Simulation summary

| Crystal | Space group | System | experimental value | Method | Remark | Result |
|---|---|---|---|---|---|---|
| Nb5Mo3 | P4/mmm | at 20 GPa | - | OFR2 | - | V/N 15.4 Å³/atom |
| Zr2Ru3Sb2 | R3m | - | - | r²SCAN | signs depend on the cell's orientation | piezoelectric strain constant d15 2.5 pC/N; piezoelectric strain constant d22 1.8 pC/N; piezoelectric strain constant d31 -0.2 pC/N; piezoelectric strain constant d33 0.1 pC/N |
| Dy2ScInO | P4/mmm | - | - | r²SCAN | - | near-E_F spin polarization -66.50 %; maximum site-projected spin moment 4.502 μB |
| BaBe2MnCl8 | R-3 | - | - | r²SCAN+U | - | conduction-band density-of-states effective mass 7.1 mₑ; effective DOS N_c (T = 300 K) 4.7e+20 per cm³; ΔE to next CB (same spin) 0.00 eV; energy separation to the opposite-spin conduction band minimum 0.40 eV; hole mass 3.8 mₑ; effective hole mass for density of states calculations 5.0 mₑ |
| ditantalum nitride (11-2-1) (P-31m)/thorium monophosphide (100) (Fm-3m) interface | - | - | - | r²SCAN+rVV10 | - | W_sep 2.30 J/m²; minimum distance across the interface d_min 2.54 Å; contact potential 1.48 eV |
| NiSc6Se5 | C2/m | - | - | r²SCAN | - | elastic tensor component C46 6.5 GPa |
| AlInN2 | P-4m2 | +3% [100] uniaxial strain | - | r²SCAN+D3(BJ) | - | E_strain 7.896 meV/atom; σ (uniaxial, tension positive) 6.521 GPa |
| TiTaNi2Al4 | Pmm2 | -2% [001] uniaxial strain | - | GGA-PBEsol | - | average DOS within approximately ±0.2 eV of the Fermi level 0.766 states/eV per atom; E_strain 3.506 meV/atom; σ (uniaxial, tension positive) -3.688 GPa |
| InRh4Se8 | F-43m | - | - | r²SCAN | - | elastic tensor component C11 78.8 GPa; elastic tensor component C12 58.0 GPa; elastic tensor component C44 14.6 GPa |
| HoIr | Pm-3m | - | formation enthalpy = -161 kJ/mol (298 K, high temperature calorimetry) | B3LYP | - | formation energy -1.15 eV/atom |
| TiSnS3 | Pnma | - | - | r²SCAN+SOC | The undoped crystal's own electrons and holes change the coefficient by 10 μV/K or more up to 10¹⁹ per cm³ at 600 K and up to 10²⁰ at 900 K, and the second set's often at heavier doping and lower temperature too. Those values hang on the gap, and on giving electrons and holes the same relaxation time. r2SCAN usually makes a gap too narrow. HSE06 gives these bands a gap of 0.82 eV | conductivity-to-relaxation-time ratio (undoped, c direction, 300 K) 0.00088 ×10¹⁸ per Ω m s; conductivity-to-relaxation-time ratio (undoped, c direction, 600 K) 0.091 ×10¹⁸ per Ω m s; conductivity-to-relaxation-time ratio (undoped, c direction, 900 K) 0.52 ×10¹⁸ per Ω m s |
| Ta3HfW2 | P4/mmm | - | - | PET-OMat-S (machine-learned potential) | - | bulk modulus 182 GPa |
| Rh4CuZn5 | P4/mmm | - | - | r²SCAN | - | bandwidth of hyperbolic dispersion 0.00 eV; mean imaginary dielectric constant ε₂ due to interband transitions at wavelengths of 800 to 2500 nm 23 |
| rhombohedral BaTiO3 | R3m | ion: H, by: interstitial, directions: 3 | - | r²SCAN (on a learned potential's structures, which DFT didn't relax again where its forces were small, with any size correction from that potential's own relaxations) | - | activation barrier for interstitial hydrogen migration in three dimensions 0.43 eV |
| Tm3Sb | P4_2/n | - | - | r²SCAN+rVV10 | - | bulk modulus 66 GPa |
| melt-quenched amorphous Si0.7Zr0.21B0.09O1.52N0.29 | - | - | - | r²SCAN+rVV10 | a learned potential made the glass | mean Born effective charge (BEC) on boron atoms 2.14 e; mean Born effective charge (BEC) on nitrogen atoms -2.20 e; mean Born effective charge (BEC) on oxygen atoms -1.86 e; mean Born effective charge (BEC) on silicon atoms 3.35 e; mean Born effective charge (BEC) on zirconium atoms 4.37 e |
| cesium hexachloroplutonate(IV) | P-3m1 | - | - | r²SCAN+U | - | VBM offset between the two spin channels 0.42 eV; absolute difference between majority- and minority-spin CBM energies 1.07 eV |
| melt-quenched amorphous Si0.49C0.23N0.19H0.09 (2.643 g/cc) | - | - | - | r²SCAN+rVV10 | a learned potential made the glass | high-frequency dielectric constant 7.64; ε_s 12.5 |
| TiCoP | F-43m | - | - | PET-OMat-S (machine-learned potential) | - | G_H 100.5 GPa; modulus of elasticity (Hill average) 254.8 GPa; single-crystal elastic constant C11 301.7 GPa; single-crystal elastic constant C12 123.3 GPa; single-crystal elastic constant C44 108.9 GPa; Hill-averaged Poisson ratio 0.268 |
| CdZn3S4 | Amm2 | (001) plane strained biaxially by -0.8% | - | r²SCAN | - | minimum optical phonon frequency ω_min at the Γ point (imaginary modes negative) 49.17 cm^-1; mean electronic dielectric constant ε_∞ 5.476; long-wavelength index of refraction (isotropic average) 2.340 |
| SrMgAl2Sn | Imm2 | - | - | r²SCAN | - | (ρλ)_max (worst transport axis) 39.1 ×10⁻¹⁶ Ω m² |
| Ta4Mo3Rh | Pmmm | - | - | r²SCAN | - | elastic tensor component C44 144 GPa; elastic tensor component C55 74.1 GPa; elastic tensor component C66 85.4 GPa |
| BeAlSiO4(OH) | P2_1/c | - | - | revPBE+D3 | - | shear modulus (isotropic average) 93.2 GPa; isotropic Young's modulus 230 GPa; polycrystalline Poisson's ratio ν 0.234; single-crystal elastic constant C11 275 GPa; single-crystal elastic constant C12 79.2 GPa; single-crystal elastic constant C13 95.4 GPa |
| CsCr5Te8 | C2/m | - | - | r²SCAN+rVV10 | - | magnitude of the Cr spin magnetic moment with spin-orbit coupling 3.21 μB; magnitude of the Te spin magnetic moment with spin-orbit coupling 0.17 μB; total spin moment (SOC included) 15.18 μB per formula unit |